First-principles data

crystal & symmetry & case & functional & remark & result \\
\hline
rhombohedral YCuAu4 & R3m, #160 & - & DFT-HSE06 & - & calculated band gap 0.00 eV \\
beta-V3S & - & - & DFT-r2SCAN & - & average linear coefficient of thermal expansion (CTE) at 100 K 3.6 ppm/°C; average linear coefficient of thermal expansion (CTE) at 200 K 7.0 ppm/°C; average linear coefficient of thermal expansion (CTE) at 300 K 8.2 ppm/°C; average linear coefficient of thermal expansion (CTE) at 400 K 8.7 ppm/°C; average linear coefficient of thermal expansion (CTE) at 500 K 9.0 ppm/°C; average linear coefficient of thermal expansion (CTE) at 700 K 9.3 ppm/°C \\
monoclinic Ba2Al3GaSe8 & Pm, #6 & - & DFT-r2SCAN & - & bulk modulus B0 30 GPa \\
orthorhombic dicopper tin trisulfide (Cu2SnS3) & Cmc21, #36 & CB electrons & r2SCAN + SOC & The undoped crystal's own electrons and holes change the coefficient by 10 μV/K or more up to 10¹⁸ per cm³ at 300 K, up to 10¹⁹ at 600 K and up to 10²⁰ at 900 K, and the second set's often at heavier doping and lower temperature too. Those values hang on the gap, and on giving electrons and holes the same relaxation time. r2SCAN usually makes a gap too narrow. HSE06 gives these bands a gap of 0.70 eV & thermoelectric power at 600 K and a carrier density of 1e+18 cm⁻³ -72 uV/K; thermoelectric power at 600 K and a carrier density of 1e+19 cm⁻³ -91 uV/K; thermoelectric power at 600 K and a carrier density of 1e+20 cm⁻³ -86 uV/K \\
monoclinic KAl2Br7 & P21/c, #14 & - & r2SCAN+rVV10 shifted to the HSE06 gap & - & threshold energy for direct absorption of 1 per micrometer 5.60 eV; calculated offset of the absorption onset above the band gap 0.22 eV; threshold energy for direct absorption of 10 per micrometer 6.22 eV; coefficient of direct absorption for 589 nm light 0.00 per μm; theoretical maximum power conversion efficiency of a 0.5 μm thick solar cell from direct absorption 0.0 % \\
monoclinic Cu2HgSiTe2Se2 & C2, #5 & selenium-site nitrogen (N_Se), under the most favorable growth conditions for the defect & r2SCAN+rVV10 with HSE06 band edges & - & formation energy with the Fermi level at midgap 2.91 eV \\
Ir2GaAl & P4/mmm & - & DFT (LDA) & - & density of states within about 0.2 eV of the Fermi energy 0.397 states/eV per atom; average electron speed at the Fermi level 3.423 10⁵ m/s; G_Hill 68.35 GPa; VRH-averaged elastic modulus E 188.7 GPa; second-order elastic constant C11 306.5 GPa; second-order elastic constant C12 241.9 GPa \\
monoclinic Cu2SiSe3(010)/orthorhombic MoO3(100) & - & - & r2SCAN+rVV10 & - & work of separation per unit area 0.647 J/m2; shortest film–substrate distance 1.67 Å; interface dipole Δ -1.53 eV \\
SrPd2Au4 & I4/mmm & - & DFT-r2SCAN & - & volume-normalized absorption cross section of a small nanosphere in water (400–700 nm) 19 μm²/μm³; volume-normalized absorption cross section of a small nanosphere in water (700–1350 nm) 5.0 μm²/μm³ \\
Cr1.5Ta1.5B4 & Immm, #71 & substitutionally disordered alloy & DFT-r2SCAN & - & atomic volume 9.4 Å^3/atom \\
orthorhombic Ca5Si2Te2 & Cmce, #64 & - & r2SCAN+rVV10 & - & ΔHf -1.20 eV atom⁻¹ \\
monoclinic N2S3O & Cc, #9 & - & the Bethe-Salpeter equation for an X-ray absorption spectrum (on r2SCAN's bands) & - & BSE-calculated cross-section σ at the first peak of the oxygen K-edge NEXAFS spectrum 1.34 Mb \\
hexagonal BaCaSi & P-62m, #189 & - & SCAN & - & atomic volume 32.9 Å^3/atom \\
tetragonal MnHfSnO6 & P42nm, #102 & - & r2SCAN+U and HSE06 & - & electronic part of the relative permittivity (εel) 5.15; ionic part of the relative permittivity 12.8; index of refraction (n) 2.27; optical anisotropy Δn 0.135; below-bandgap Fresnel reflectance 0.151; electronic polarisability 14.1 Å³ per formula unit \\
Mn2CoNi2PtAl2 & P-4m2 & - & DFT-r2SCAN & - & 450 nm reflectance 39 %; 550 nm reflectance 48 %; 633 nm reflectance 44 %; 650 nm reflectance 44 % \\
non-crystalline GeTeSeS (atomic ratio Ge:Te:Se:S = 14:34:30:22) & - & - & r2SCAN+rVV10 & a learned potential made the glass; its conductivities tend to be high & Cahill–Pohl κ_min at 300 K 0.26 W m-1 K-1; high-temperature k_min from the Cahill model 0.26 W m-1 K-1; longitudinal sound velocity 2.25 km s⁻¹; transverse sound velocity vt 1.24 km s⁻¹ \\
trigonal InGaAlSb3 & P3m1, #156 & indium-site mercury (Hg_In) (site 1 of 2), 1 out of 6 & DFT-r2SCAN & - & energy of substitution 0.95 eV \\
monoclinic ScAs3S6(001) surface & P21/m, #11 & terminated by S (out of AsS2), with AsS (out of AsS2) and As beneath & r2SCAN+rVV10 & - & specific surface energy 0.22 J/m2 \\
NbPt6Ag & P4/mmm & - & DFT-r2SCAN & - & avg. Bader vol. (Nb) 11.3 Å3; avg. Bader vol. (Pt) 16.6 Å3; avg. Bader vol. (Ag) 13.8 Å3 \\
orthorhombic ordered PbGe0.25Sn0.75 & Amm2, #38 & biaxially strained by -2.4% in the (010) plane, cell otherwise fixed & PET-MAD-S 1.6 (machine-learned potential) & - & lowest ω_opt(Γ) (< 0 if imaginary) 13.57 1/cm \\
orthorhombic Ca3Se2S & Immm, #71 & - & r2SCAN+rVV10 & - & vibrational Helmholtz free energy at 50 K 31 meV/atom; vibrational Helmholtz free energy at 100 K 28 meV/atom; vibrational Helmholtz free energy at 200 K 11 meV/atom; vibrational Helmholtz free energy at 298 K -17 meV/atom; vibrational Helmholtz free energy at 600 K -147 meV/atom; vibrational Helmholtz free energy at 1000 K -378 meV/atom \\
hexagonal Na3La9O3(BO3)8 & P-62m, #189 & absolute temperature 600 K & DFT-r2SCAN & - & median mean free path of heat-carrying phonons 12 nm; median heat-carrier speed 2.8 km s⁻¹; median lifetime of heat-carrying phonons 2.9 ps \\
orthorhombic DyAgSe2 & P212121, #19 & - & DFT-r2SCAN & - & avg. Bader vol. (Ag) 21.7 Å3; avg. Bader vol. (Dy) 16.3 Å3; avg. Bader vol. (Se) 30.6 Å3 \\
orthorhombic GeSSe & Pmm2, #25 & two-dimensional (2D) nanosheet, 2-layer & HSE06+D3 & doubtful & E_vac − E_CBM 3.69 eV \\